Computed values

When epsilon-Co (space group #213) is calculated with PET-OMat-S (machine-learned potential), the volume of the conventional unit cell (20 atoms) is 221.2 Å³.
We ran PBE+D3 on P2Se6Sn2 (space group #14) and found that its volume of the conventional unit cell (Z = 2) is 491.8 Å³.
We ran PBE on FeHf2O12Ta3 (space group #119) and found that its volume of the conventional unit cell is 492.1 Å³ and its number of atoms in the cell is 36.
When C4NbW2Zr (space group #12) is calculated with BLYP, the volume of the conventional unit cell (16 atoms) is 187.8 Å³ and the volume per atom is 11.74 Å³.
When AlGeSe (space group #166) is calculated with r²SCAN+rVV10, the volume of the conventional unit cell (hexagonal axes) is 435.8 Å³ and the number of atoms in the cell is 18.
When Al2As3Ga2P (space group #115) is calculated with PBE, the volume of the conventional unit cell is 184.5 Å³ and the number of atoms in the cell is 8.
When B2BaO6Yb (space group #148) is calculated with r2SCAN, the volume of the conventional unit cell (hexagonal axes, 30 atoms) is 418.1 Å³.
When AuCs4P2Rb (space group #166) is calculated with LDA, the volume of the conventional unit cell (hexagonal axes) is 803.2 Å³ and the number of formula units Z is 3.
When SnSi6C4Ge3 (space group R3m) is calculated with PBE, the volume of the conventional unit cell (hexagonal axes, 42 atoms) is 623.4 Å³.
When CoO6Sb2Tc (space group #15) is calculated with r²SCAN+U, the volume of the conventional unit cell is 515.6 Å³ and the number of atoms in the cell is 40.
When AlOF (space group Fddd) is calculated with r2SCAN, the volume of the conventional unit cell is 419.5 Å³ and the number of formula units Z is 16.
When Ir3Si2Sr (space group #191) is calculated with r2SCAN, the volume of the conventional unit cell (6 atoms) is 100.8 Å³.